{"formula": "SiGe", "sg": "Pnnm", "case": "(100) facet, H-passivated thin film, t = 11.1 Å", "xc": "GGA-PBEsol", "calculated lowest direct band-gap energy E_dir [eV]": 1.076}